Computed values

HSE06 predicts that In3AsS2 in No. 71 has a theoretical band gap of 0.0 eV.